DFT results

We ran HLE17 on TiMo4(0001) surface [R-3m, #166] (4.5 Å film) and found that its average DOS within approximately ±0.2 eV of the Fermi level is 1.334 states/eV per atom.
When Ga4AsP3 [P-43m] is calculated with r²SCAN (remark: without LO-TO splitting), the highest-frequency Γ mode without LO–TO splitting is 358 cm^-1.
When Be8CoIrAl2 [P-4m2, #115] (at 6 GPa) is calculated with r²SCAN, the strong-absorption onset (α = 10 μm⁻¹) is 1.112 eV, the 589 nm reflectivity is 46.94 %, the real part of the complex refractive index at 589 nm is 4.711, the extinction coefficient at 589 nm is 1.703, the real part of the complex refractive index at 193 nm is 2.107 and the extinction coefficient at 193 nm is 2.593.
We ran PET-MAD-S 1.6+D3(BJ) (machine-learned potential) on FrAgHgS2 [I-4m2, #119] and found that its elastic constant C44 is 17.66 GPa, its Poisson's ratio from the Hill-averaged bulk and shear moduli is 0.282, its polycrystalline longitudinal sound velocity is 2.715 km s⁻¹, its polycrystalline transverse sound velocity is 1.496 km s⁻¹ and its θD from elastic constants is 164.7 K.
We ran r2SCAN+U on MgNi2O4 [I41/a] and found that its rms atomic displacement of magnesium per Cartesian direction at 298 K is 0.071 Å, its rms atomic displacement of nickel per Cartesian direction at 298 K is 0.059 Å and its rms atomic displacement of oxygen per Cartesian direction at 298 K is 0.072 Å.
When Zr4PtCu [I422, #97] is calculated with MACE-MPA-0 (machine-learned potential), the frequency of the lowest Γ-point optical mode (negative values denote imaginary frequencies) is 85.69 cm^-1.
When RbCeGaS4 [P21/m] is calculated with r2SCAN+rVV10 shifted to the HSE06 gap, the zero-frequency electronic refractive index is 2.61, the high-frequency relative permittivity is 6.81, the real part of the complex refractive index at 589 nm is 3.01, the Δn(λ → ∞) is 0.342, the optical birefringence at 589 nm is 0.508 and the threshold energy for direct absorption of 1 per micrometer is 1.32 eV.
We ran r2SCAN+SOC on conduction-band electrons in CdPo [F-43m, #216] (remark: The undoped crystal's own electrons and holes change the coefficient by 10 μV/K or more up to 10¹⁸ per cm³ at 300 K, up to 10¹⁹ at 600 K and up to 10¹⁹ at 900 K, and the second set's often at heavier doping and lower temperature too. Those values hang on the gap, and on giving electrons and holes the same relaxation time. r2SCAN can close a real gap. HSE06 gives these bands no gap) and found that its thermoelectric power (TEP) at room temperature with doping of 1e+18 per cubic centimetre is -74 μV K⁻¹, its thermoelectric power (TEP) at room temperature with doping of 1e+19 per cubic centimetre is -73 μV K⁻¹ and its thermoelectric power (TEP) at room temperature with doping of 1e+20 per cubic centimetre is -24 μV K⁻¹.
We ran r²SCAN on W4Al [I4/m, #87] and found that its compression modulus is 268 GPa.
When Fe(110) on TiO2-ended BaTiO3(001) (cubic perovskite structure) is calculated with r2SCAN+rVV10 (remark: this method failed a lab check: a work of adhesion's change between two substrates), the ideal work of separation (W_sep) is 2.14 J m⁻², the adhesion work (no more than twice the surface energy of the metal) is 2.14 J m⁻² and the θc is 104 °.
When PdAu3Zn2 [C2/m, #12] is calculated with r²SCAN, the free-carrier plasma frequency is 6.62 eV, the √⟨v_F²⟩ is 9.85 ×10⁵ m/s, the product of resistivity and mean free path is 11.5 ×10⁻¹⁶ Ω m², the minimum plasma energy ħω_p is 6.39 eV, the ħω_p (max) is 6.90 eV and the electrical resistivity times electron mean free path (ρ·λ) for transport along the best axis is 10.9 ×10⁻¹⁶ Ω m².
We ran r2SCAN+rVV10 on a self-trapped hole (STH) in AgAl3As2Te2 [P-4m2, #115] (remark: no self-trapped carrier was found) and found that its trapping energy is 0.00 eV.
When Sr4CuMn2O9 [P1] is calculated with r2SCAN+U, the hull distance is 0.0 meV atom⁻¹ and the crystallographic density Dx is 5.33 g/cc.
When RhNiCu2(11-20) surface [R-3m, #166] (3.9 Å film) is calculated with GGA-PBEsol, the average DOS within approximately ±0.2 eV of the Fermi level is 1.148 states/eV per atom, the spin polarization around the Fermi energy is -30.61 % and the largest local spin magnetic moment μ_spin is 0.654 μ_B.
We ran r2SCAN+rVV10 on AuIn15Ga16Sb32 [I-4m2, #119] and found that its crystallographic density Dx is 5.75 g/cc, its formation energy ΔEcp relative to the most competing phases is 32 meV atom⁻¹, its crystal binding energy relative to isolated atoms is 3.00 eV per atom and its N(EF) is 0.18 per eV per atom.
We ran r2SCAN+rVV10 on BiSbF8 [P21/m, #11] and found that its B/G ratio is 2.39, its speed of sound (longitudinal) is 3.23 km s⁻¹, its shear-wave speed cs is 1.67 km s⁻¹, its mean sound velocity vm is 1.87 km s⁻¹, its Debye temperature is 230 K and its κ_min is 0.62 W/(m·K).
When CuInZrTe3 [P21/m, #11] is calculated with r2SCAN+rVV10 shifted to the HSE06 gap, the calculated E_onset − Eg is 0.26 eV, the threshold energy for direct absorption of 10 per micrometer is 0.83 eV, the absorption coefficient at 589 nm from direct transitions is 45 per μm and the ideal solar cell efficiency for a 0.5 μm thick absorber with direct absorption only is 1.9 %.
When a neutral Ge vacancy defect (Vac_Ge) in Ag2HgGeS4 [Pc, #7] (Ge-rich) is calculated with r²SCAN, the change in total magnetization is 0.0 μ_B.
We ran r²SCAN on Ni8CuB2 [C2/m, #12] and found that its ρλ along the worst axis is 12.5 ×10⁻¹⁶ Ω m² and its transport spin polarization Pt is 25 %.
When the (11-20) surface of CH3O3PPb [R-3] (ending in H over half a plane of H and C) is calculated with r2SCAN+rVV10, the surface energy σ is 0.17 J m⁻².
We ran r²SCAN on Cs2Au2HfSe3S [P1, #1] and found that its average volume per atom is 30.5 A^3/atom.
When TiGe [Pnma, #62] is calculated with r²SCAN (remark: doubtful), the electron-phonon coupling strength λ is 0.108 and the electron MFP at room temperature is 15.29 nm.
When MoCo(013) surface [P21/m, #11] is calculated with r²SCAN, the work function φ is 4.73 eV.
We ran r2SCAN+rVV10 on SrSnTe2 [P21/c, #14] and found that its hull distance is 24 meV atom⁻¹, its crystal binding energy relative to isolated atoms is 3.74 eV per atom, its crystallographic density Dx is 5.39 g/cc and its formation energy E_f calculated with spin–orbit coupling (SOC) is -1.127 eV per atom.
We ran r²SCAN on MgIrF6 [R-3, #148] and found that its electron effective mass in the ab plane is 23 m_0 and its electron effective mass me* along the c direction is 8.7 m_0.
When MoAlB MAB phase is calculated with r2SCAN+SOC (remark: The undoped crystal's own electrons and holes change the coefficient by 10 μV/K or more up to 10²¹ per cm³ at 300 K, up to 10²¹ at 600 K and up to 10²¹ at 900 K, and the second set's often at heavier doping and lower temperature too. Those values, of which some even have their sign reversed, hang on the overlap, and on giving electrons and holes the same relaxation time. r2SCAN can close a real gap. HSE06 gives these bands no gap), the c-axis Seebeck coefficient αc (undoped, T = 300 K) is -12 μV K⁻¹, the c-axis Seebeck coefficient αc (undoped, T = 600 K) is -16 μV K⁻¹ and the c-axis Seebeck coefficient αc (undoped, T = 900 K) is -15 μV K⁻¹.
We ran LDA on InGaAl2Sb4 [P-4m2, #115] and found that its enthalpy of formation is -0.15 eV per atom.
When In6AlP5Sb2 [R3m, #160] (-2.4% biaxial strain in the (0001) plane) is calculated with GGA-PBEsol, the strain energy is 12.19 meV atom⁻¹ and the average in-plane stress (tensile positive) is -3.008 GPa.
When ScAgPtZn [F-43m, #216] is calculated with HSE, the average DOS within approximately ±0.2 eV of the Fermi level is 0.405 states/eV per atom, the mean carrier speed at the Fermi energy is 7.995 10⁵ m/s, the G_VRH is 31.78 GPa, the Hill-averaged Young's modulus is 87.72 GPa, the elastic constant C11 is 141.0 GPa and the elastic constant C12 is 112.7 GPa.
We ran r2SCAN+rVV10 on AuAsTe [Cm, #8] and found that its shear modulus is 13.3 GPa, its E is 36.0 GPa, its Poisson's coefficient ν is 0.35, its crystallographic density Dx is 9.05 g/cc, its incompressibility K is 38.9 GPa and its universal elastic anisotropy index is 8.7.
When K2Zn2Si8O19 [C2] is calculated with r2SCAN shifted to the HSE06 gap, the zero-frequency electronic refractive index is 1.55, the high-frequency relative permittivity is 2.40, the real part of the complex refractive index at 589 nm is 1.56, the Δn(λ → ∞) is 0.008, the optical birefringence at 589 nm is 0.008 and the Abbe's number is 77.
When Ru2Te3Se [Pm, #6] is calculated with r2SCAN+rVV10, the Ru–Se nearest-neighbor distance is 2.39 Å and the Ru–Te nearest-neighbor distance is 2.54 Å.